Computed values

Ag2 Cd1 Sn1 Te4 (I4̄2m), hole-type charge carriers by HSE06 + SOC → maximum S²σ/τ at 300 K for abs(S) ≥ 100 μV/K 4.9 ×10¹⁰ W/(m K² s), maximum S²σ/τ at 900 K for abs(S) ≥ 100 μV/K 30 ×10¹⁰ W/(m K² s)
La8Rh3IrAu4 (R-3m) by r2SCAN → La 5d PDOS at E_F (states/eV/La atom) 0.54, La 4f PDOS at E_F (states/eV/La atom) 0.060, Rh 4d PDOS at E_F (states/eV/Rh atom) 0.078, Ir 5d PDOS at E_F (states/eV/Ir atom) 0.080, Au 5d PDOS at E_F (states/eV/Au atom) 0.029
As4 Rb1 Rh1 Ru3 Sr1 (Pmm2) by r2SCAN → heat of formation -0.69 eV atom⁻¹
B4 Pt1 V3 (Pmmm) by r2SCAN → absolute local spin moment on Pt including SOC 0.13 Bohr magnetons, total spin moment (SOC included) 1.06 μB per formula unit
Ni2ZnP2 (C2/m) by r2SCAN → D(E_F) 0.40 per eV per atom
La2ZnO4 (Pnma) by r2SCAN shifted to the HSE06 gap → threshold energy for direct absorption of 1 per micrometer 4.56 eV, calculated excess of the optical onset over the energy gap 0.20 eV, threshold energy for direct absorption of 10 per micrometer 5.32 eV, α_dir(589 nm) 0.00 per μm, ideal solar conversion efficiency of a 0.5 micron thick PV cell without phonon-assisted absorption 0.0 %
Na2 O4 Pt1 Zn1 (P2/m) by r2SCAN → E_coh (SOC) 3.92 eV atom⁻¹
Sc3 Se1 Te1 (P2₁/m) by r2SCAN → elastic constant C11 113 GPa, elastic constant C12 62.4 GPa, elastic constant C13 51.5 GPa, elastic constant C22 117 GPa, elastic constant C23 53.2 GPa, elastic constant C33 83.8 GPa
Al2 Fe1 Hf2 V1 (Amm2) by r2SCAN → Hf 5d PDOS at E_F (states/eV/Hf atom) 0.92, V 3d PDOS at E_F (states/eV/V atom) 0.81, Fe 3d PDOS at E_F (states/eV/Fe atom) 0.67, Al 3p PDOS at E_F (states/eV/Al atom) 0.21
Ni5Zn2Sn (I4/mmm) by r2SCAN → imaginary part of the interband dielectric function at 3 eV 8.1, imaginary part of the interband dielectric function at 5 eV 8.5
Rb2K3InBr6 (C2/m) by r2SCAN+rVV10 → calculated band-gap energy 3.55 eV
Cs1 I5 K4 (Immm) by r2SCAN+rVV10 → minimum K–I interatomic distance 3.47 Å, minimum Cs–I interatomic distance 3.60 Å